Calculated properties

r²SCAN run on C3Ca3Se (P-6m2) finished: isochoric heat capacity (50 K) = 34.3 J/(mol K), isochoric heat capacity (100 K) = 82.6 J/(mol K), isochoric heat capacity (200 K) = 122.5 J/(mol K), isochoric heat capacity (298 K) = 137.9 J/(mol K), isochoric heat capacity (600 K) = 158.9 J/(mol K), isochoric heat capacity (1000 K) = 167.3 J/(mol K)
r²SCAN run on NiAs-type MgSe finished: vibrational entropy (50 K) = 4.8 J/(mol K), vibrational entropy (100 K) = 19.6 J/(mol K), vibrational entropy (200 K) = 45.8 J/(mol K), vibrational entropy (298 K) = 63.8 J/(mol K), vibrational entropy (600 K) = 97.4 J/(mol K), vibrational entropy (1000 K) = 122.6 J/(mol K) [observed: MgSe (phase not stated): standard entropy = 62.8 J/(mol K) (298 K)]
r2SCAN+rVV10 run on Br6Eu2Tl (P-31m) finished: energy above hull = 16 meV/atom, cohesive energy = 3.64 eV/atom, states at Fermi level = 0.96 per eV per atom, unenhanced Sommerfeld coefficient = 20.34 mJ/(mol K²), density = 4.88 g/cm³, formation energy with spin-orbit coupling = -1.856 eV/atom
PBEsol+DMFT run on Ir2Ti (Fd-3m) finished: electronic heat capacity coefficient γ = 10.539 mJ/(mol K²)
r2SCAN+rVV10 run on Ba3Pt (Cmcm) finished: energy above hull = 63 meV/atom, cohesive energy = 3.67 eV/atom, states at Fermi level = 0.61 per eV per atom, unenhanced Sommerfeld coefficient = 5.80 mJ/(mol K²), density = 5.80 g/cm³, formation energy with spin-orbit coupling = -0.445 eV/atom
r2SCAN+rVV10 run on F4H3NZr (P-1) finished: vibrational entropy (50 K) = 9.0 J/(mol K), vibrational entropy (100 K) = 35.1 J/(mol K), vibrational entropy (200 K) = 94.5 J/(mol K), vibrational entropy (298 K) = 144.9 J/(mol K), vibrational entropy (600 K) = 255.6 J/(mol K), vibrational entropy (1000 K) = 349.2 J/(mol K)
r2SCAN+U run on AgCuIrO4 (Imma) finished: energy above hull = 48 meV/atom, states at Fermi level = 0.34 per eV per atom, unenhanced Sommerfeld coefficient = 5.67 mJ/(mol K²), density = 8.24 g/cm³, formation energy with spin-orbit coupling = -0.718 eV/atom
PBEsol, harmonic run on Al4Fe3Mn2 (P-3m1) (remark: relaxed again to a volume 9% smaller than its try's) finished: ratio of the lowest phonon gap's upper edge to its lower (1 if there is no gap) by PBEsol = 1.03, zero-point energy by PBEsol = 46.6 meV per atom, vibrational entropy at 298 K by PBEsol = 216.9 J/(mol K)
PBEsol+DMFT run on Al2CoPt (P21), -0.75% strain applied along the [100] axis finished: electronic heat capacity coefficient γ = 12.136 mJ/(mol K²)
r²SCAN run on BiCa2Ga3Pt4 (P-4m2) finished: energy above hull = 90 meV/atom, cohesive energy = 4.57 eV/atom, states at Fermi level = 0.37 per eV per atom, unenhanced Sommerfeld coefficient = 8.8 mJ/(mol K²), density = 10.65 g/cm³, formation energy with spin-orbit coupling = -0.763 eV/atom
r²SCAN run on MoPdTi2 (Fm-3m) finished: lowest optical phonon at the zone centre (negative if imaginary) = 197.4 cm⁻¹, mean linear thermal expansion coefficient at 300 K = 7.703 10⁻⁶/K, mean Grüneisen parameter at 300 K = 1.692, heat capacity at constant pressure at 300 K = 94.72 J/(mol K), entropy at 298.15 K = 115.08 J/(mol K)
r²SCAN run on GaSc4SeTe2 (P2/m) finished: energy above hull = 34 meV/atom, cohesive energy = 4.55 eV/atom, states at Fermi level = 0.38 per eV per atom, unenhanced Sommerfeld coefficient = 7.12 mJ/(mol K²), density = 5.21 g/cm³, formation energy with spin-orbit coupling = -1.290 eV/atom
PBEsol run on Al7InPd4 (P-43m) finished: mean linear thermal expansion coefficient at 300 K = 10.08 10⁻⁶/K, mean Grüneisen parameter at 300 K = 1.591, heat capacity at constant pressure at 300 K = 283.6 J/(mol K), entropy at 298.15 K = 368.3 J/(mol K)
r²SCAN run on Y2Ir2Al3 (C2/m) finished: energy above hull = 34 meV/atom, cohesive energy = 5.70 eV/atom, states at Fermi level = 0.46 per eV per atom, unenhanced Sommerfeld coefficient = 7.49 mJ/(mol K²), density = 7.98 g/cm³, formation energy with spin-orbit coupling = -0.947 eV/atom
a learned potential, harmonic, on a structure that the potential relaxed and DFT didn't run on AgCd10La (I41/amd), element: La finished: ratio of the lowest phonon gap's upper edge to its lower (1 if there is no gap) by a learned potential = 1, zero-point energy by a learned potential = 17.7 meV per atom, vibrational entropy at 298 K by a learned potential = 568 J/(mol K), mean frequency of La's vibrations by a learned potential = 77 cm⁻¹
PBEsol+DMFT run on NTi finished: electronic heat capacity coefficient γ = 2.350 mJ/(mol K²) [observed: Sommerfeld coefficient = 2.5 mJ/(mol K²) (low-temperature specific heat)]
r²SCAN run on Al3AsV12 (Pmmm) finished: energy above hull = 80 meV/atom, cohesive energy = 4.62 eV/atom, states at Fermi level = 1.20 per eV per atom, unenhanced Sommerfeld coefficient = 45.4 mJ/(mol K²), density = 5.82 g/cm³
r2SCAN+rVV10 run on AsCs2Pt (Amm2) finished: energy above hull = 0.0 meV/atom, cohesive energy = 3.22 eV/atom, states at Fermi level = 0.31 per eV per atom, unenhanced Sommerfeld coefficient = 2.92 mJ/(mol K²), density = 6.34 g/cm³, formation energy with spin-orbit coupling = -0.513 eV/atom
PBEsol+DMFT run on Ni2Ta (I4/mmm) finished: electronic heat capacity coefficient γ = 3.375 mJ/(mol K²)
a learned potential, harmonic, on a structure that the potential relaxed and DFT didn't run on Ba3Ge2P4 (P21/c) finished: ratio of the lowest phonon gap's upper edge to its lower (1 if there is no gap) by a learned potential = 1.13, zero-point energy by a learned potential = 32.3 meV per atom, vibrational entropy at 298 K by a learned potential = 310.5 J/(mol K)
r²SCAN run on CaGa2PdSi (Cmcm) finished: energy above hull = 0.0 meV/atom, cohesive energy = 3.94 eV/atom, states at Fermi level = 0.30 per eV per atom, unenhanced Sommerfeld coefficient = 3.55 mJ/(mol K²), density = 5.65 g/cm³
PBEsol+DMFT run on H2PdZr2(100) surface (I4/mmm), film thickness 4.7 Å finished: electronic heat capacity coefficient γ = 10.290 mJ/(mol K²)
r2SCAN, harmonic, at constant volume run on YSiH (Cmcm) finished: harmonic heat capacity at 298 K by r2SCAN = 51.0 J/(mol K)
PBEsol+DMFT run on Al3CuNi (Cmcm) finished: electronic heat capacity coefficient γ = 5.320 mJ/(mol K²)